DFT results

Cs$_{2}$Au [P4$_{2}$/mnm, #136] was studied in r²SCANh, where its volume of the conventional unit cell equals 399.5 Å³ and its number of atoms in the cell equals 6.